DFT results

crystal & symmetry & theory & remark & result \\
\hline
Mg7O8Sr & P3m1 & rigid-ion Morse (force field) & - & unit cell volume 210.6 Å³; number of formula units Z 1 \\
B2 ScCu & Pm-3m & vdW-DF2 & - & unit cell volume 36.42 Å³; number of atoms in the cell 2 \\
AgCd24Hg7Se32 & P-43m & r2SCAN+rVV10 & - & unit cell volume (64 atoms) 1820 Å³ \\
AsBInSb & Pmm2 & PBE & - & unit cell volume (4 atoms) 94.35 Å³ \\
FeCl4 (iron tetrachloride) & I-42m & r2SCAN+U+rVV10 & - & unit cell volume 248.7 Å³; number of formula units Z 2 \\
TaV3Cu2 & P-1 & r²SCAN & - & unit cell volume 162.9 Å³; number of formula units Z 2; volume per atom 13.57 Å³ \\
B5N8Sc3 & P3m1 & r2SCAN+D3(BJ) & - & unit cell volume (16 atoms) 160.4 Å³ \\
KNaO & P-1 & r²SCAN & - & unit cell volume 329.4 Å³; number of atoms in the cell 18 \\
AsCd4ISe2 & I-42m & PBEsol & - & unit cell volume (16 atoms) 484.2 Å³ \\
ordered Hf0.5Zr0.5S2 & P2_1/m & LDA & - & unit cell volume 226.3 Å³; number of atoms in the cell 12; volume per atom 18.86 Å³ \\
Rh4Sc3Y & R-3m & r²SCAN & - & unit cell volume (hexagonal axes, Z = 3) 417.6 Å³ \\
CMn2 & I4/mcm & HSE06 & doubtful: it relaxed to a cell whose proportions differ from the given one's by over 8% & unit cell volume (12 atoms) 131.4 Å³; volume per atom 10.95 Å³ \\
Au4MgPd7 & P-1 & r²SCAN & - & unit cell volume 190.2 Å³; number of atoms in the cell 12 \\
Br3ClHgK2 & Cm & HSE06 & - & unit cell volume (14 atoms) 475.5 Å³ \\
Ag2BrClI4 & Pm & PBEsol & - & unit cell volume 272.5 Å³; number of formula units Z 1 \\
NbNi8V & Pmmm & r²SCAN & - & unit cell volume 113.8 Å³; number of formula units Z 1; volume per atom 11.38 Å³ \\
ordered Mg0.25Cd0.75Se & R3m & PBEsol & - & unit cell volume (hexagonal axes) 663.0 Å³; number of atoms in the cell 24 \\
AsBiCa2Cd & Cmc2_1 & MACE-MPA-0 (machine-learned potential) & - & unit cell volume (Z = 4) 572.2 Å³ \\
GaN6Sc5 & P-6m2 & PBEsol & - & unit cell volume (Z = 1) 154.2 Å³; volume per atom 12.85 Å³ \\
AlGa3As2P2 & Cmm2 & r2SCAN+D3(BJ) & - & unit cell volume 342.6 Å³; number of formula units Z 2; volume per atom 21.42 Å³ \\
NbOBr2 (niobium oxide dibromide) & P-1 & r2SCAN+D3(BJ) & - & unit cell volume (8 atoms) 183.0 Å³; volume per atom 22.87 Å³ \\
ordered Cs0.5Rb0.5Na2As & Pmm2 & PBEsol & - & unit cell volume (8 atoms) 257.3 Å³ \\
AgCl6Cs2Cu & I4/mmm & PBEsol & - & unit cell volume 519.6 Å³; number of atoms in the cell 20 \\
Na2O6TeTi & R-3 & r2SCAN+D3(BJ)-ATM & - & unit cell volume (hexagonal axes) 327.2 Å³; number of atoms in the cell 30 \\
SnGeSeTe & R3m & PBEsol & - & unit cell volume (hexagonal axes, 12 atoms) 316.3 Å³ \\
CGe3PbSi3 & R3m & GFN1-xTB (tight binding) & - & unit cell volume (hexagonal axes, Z = 3) 509.3 Å³ \\
β-cristobalite SiO2 & I-42d & PBEsol & - & unit cell volume 184.0 Å³; number of formula units Z 4 \\
GeO4Ti & Cmmm & PBE & - & unit cell volume (Z = 2) 123.0 Å³ \\
ordered Cd0.75Zn0.25Se0.75Te0.25 & Pmm2 & PBEsol & - & unit cell volume 225.0 Å³; number of atoms in the cell 8; volume per atom 28.12 Å³ \\
AlCuY & P-62m & PET-MAD-S 1.6 (machine-learned potential) & - & unit cell volume 172.4 Å³; number of formula units Z 3 \\
ordered La4SbSe0.5S2.5 & Fmmm & r²SCAN & - & unit cell volume 1818 Å³; number of atoms in the cell 64; volume per atom 28.41 Å³ \\
NaAu2 & Fd-3m & PBE & doubtful & unit cell volume 499.8 Å³; number of formula units Z 8 \\